Computed values

Formula	Symmetry	Functional	Result
triclinic C₈H₂₀NiO₈	P1̄	r²SCAN+rVV10	mean Bader basin volume (Ni) 8.9 Å³; mean Bader basin volume (H) 4.6 Å³; mean Bader basin volume (C) 7.4 Å³; mean Bader basin volume (O) 15.1 Å³
tetragonal PdAl₅	I4/mcm	DFT-r2SCAN	permittivity at 633 nm (ε1) -3.1; permittivity at 633 nm (ε2) 35